Calculated properties

FeAlGe (P4/nmm, No. 129); LDA; cell volume (Z = 2): 81.21 Å³
InGa4P3As2 (Cm, No. 8); PET-OMAD-S (machine-learned potential); cell volume: 441.5 Å³; number of atoms in the cell: 20
barite (BaSO4); r2SCAN; cell volume: 348.5 Å³; number of atoms in the cell: 24
MoSnSe4 (Imm2, No. 44); r2SCAN+rVV10; cell volume: 294.6 Å³; number of formula units Z: 2; volume per atom: 24.55 Å³